Ru6SiP3 (P2_1/m)
functional: r2SCAN
states at the Fermi level: 0.63 per eV per atom